Within DFT-r2SCAN, orthorhombic Ca5Au2Ge2 [Cmce] is found to have a plasma frequency of 1.82 eV, a rms Fermi velocity of 2.60 ×10⁵ m/s, a resistivity times mean free path of 41.5 ×10⁻¹⁶ Ω m², a lowest plasma frequency of 1.79 eV, a highest plasma frequency of 1.85 eV and a resistivity times mean free path along best axis of 39.9 ×10⁻¹⁶ Ω m².

monoclinic LiLa(CN2)2 [P2_1/m] was studied in GW (G0W0@r2SCAN), where its calculated band gap equals 5.08 eV.

Within DFT-r2SCAN, Sb-121 Mossbauer data on monoclinic K3Sb2(NO3)2F7 [C2/m] is found to have an isomer shift against InSb (Sb) of -5.93 mm/s, a quadrupole coupling (Sb) of 15.86 mm/s, a field gradient Vzz (Sb) of -36.2 ×10²¹ V/m² and a field gradient's asymmetry (Sb) of 0.12.

Within r2SCAN+rVV10, a-Al0.64La0.29Si0.07O1.15N0.25 (remark: a learned potential made the glass) is found to have a density of 4.328 g/cm³, a Young's modulus of 126.000 GPa, a mean coordination of the cations of 5.008, a mean bond length of 2.098 Å and a formation energy of -2.999 eV/atom.

Within DFT-r2SCAN, tetragonal FeRh5Ga2 [I4/mmm] is found to have a states at the Fermi level per eV per atom of its element (Fe 3d) of 0.40, a states at the Fermi level per eV per atom of its element (Rh 4d) of 0.82, a states at the Fermi level per eV per atom of its element (Ga 4s) of 0.035 and a states at the Fermi level per eV per atom of its element (Ga 4p) of 0.13.

tetragonal HfZrTi2O8 [P422] was studied in MN15, where its calculated band gap equals 6.64 eV.

hexagonal Zn5Bi [P6/mmm] was studied in DFT-r2SCAN, where its width of hyperbolic range equals 0.00 eV and its mean interband ε2 from 800 to 2500 nm equals 68.

Within r2SCAN+rVV10 with HSE06 band edges, NaCl (100) on K2MgH4 (001), lattice match 2 is found to have a valence offset (film less substrate) of -3.41 eV and a conduction offset (film less substrate) of -1.33 eV.

Within HSE06 with spin–orbit coupling, conduction electrons in orthorhombic Ag2ZnScF7 [Imm2] is found to have a Seebeck coefficient at 300 K (doping 1e+18 per cm³) of -425 μV/K, a Seebeck coefficient at 300 K (doping 1e+19 per cm³) of -232 μV/K and a Seebeck coefficient at 300 K (doping 1e+20 per cm³) of -79 μV/K.

Within DFT-r2SCAN, orthorhombic Pr2Cu2O5 [Pbam] is found to have an electron mass (along c) of 1.2 m_e, an electron mass (along a) of 1.3 m_e and an electron mass (along b) of 2.9 m_e.

rhombohedral Fr2HfTe3O12 [R-3m] was studied in DFT-r2SCAN, where its field gradient Vzz (Fr) equals -3.32 ×10²¹ V/m², its field gradient's asymmetry (Fr) equals 0.00, its field gradient Vzz (Hf) equals -15.5 ×10²¹ V/m², its field gradient's asymmetry (Hf) equals 0.00, its quadrupole coupling size (Hf) equals 1263 MHz and its highest NQR line (Hf) equals 271 MHz.

ScRhIr2 [P4/mmm] was studied in DFT-HSE06, where its elastic Debye temperature equals 397.4 K.

gadolinium aluminate perovskite was studied in AM05, where its elastic constant C33 equals 369 GPa, its elastic constant C44 equals 134 GPa and its elastic constant C66 equals 150 GPa.

Within DFT-r2SCAN, NaCl-type sodium hydride(110) surface (NaH-terminated, with NaH beneath, from the bulk band edges) is found to have a surface ionization energy of 4.68 eV.

monoclinic GaAlPSb(010) surface [Cm] (8.2 Å film) was studied in HISS, where its calculated smallest direct gap equals 1.991 eV.

Within DFT-r2SCAN, monoclinic SrInF5 [C2/c] is found to have a bulk modulus of 94 GPa.